First-principles data

Task: estimate the time-dependent LDA result for WC-type ruthenium monoboride.
Answer: main peak of electron energy loss by TDDFT 28.0 eV

Q: What does time-dependent r2SCAN give for WAl3B8 (P6/mmm)?
A: The main peak of electron energy loss by TDDFT is 23.5 eV.

Task: estimate the time-dependent LDA result for AgMg2InS4 (Cm).
Answer: main peak of electron energy loss by TDDFT 15.9 eV

Task: estimate the time-dependent LDA result for boron trichloride (No. 176).
Answer: main peak of electron energy loss by TDDFT 21.8 eV

Task: estimate the time-dependent r2SCAN result for LiAc3AlS7 (P63).
Answer: main peak of electron energy loss by TDDFT 24.2 eV

Q: What does time-dependent LDA give for TaMoRe2 (Fm-3m)?
A: The main peak of electron energy loss by TDDFT is 25.5 eV.

Q: What does time-dependent LDA give for RbH4Cl5 (I-4)?
A: The main peak of electron energy loss by TDDFT is 21.5 eV.

Task: estimate the time-dependent r2SCAN result for Rb2CuRhCl6 (Fm-3m).
Answer: main peak of electron energy loss by TDDFT 24.0 eV

Task: estimate the time-dependent LDA result for Cl₆KSb (No. 166).
Answer: main peak of electron energy loss by TDDFT 21.2 eV

Q: What does time-dependent LDA give for BaCl₃Li (No. 127)?
A: The main peak of electron energy loss by TDDFT is 23.4 eV.

Q: What does time-dependent LDA give for Cs2WBr6 (Fm-3m)?
A: The main peak of electron energy loss by TDDFT is 20.6 eV.

Q: What does time-dependent LDA give for B₂CIr₂U (No. 139)?
A: The main peak of electron energy loss by TDDFT is 31.9 eV.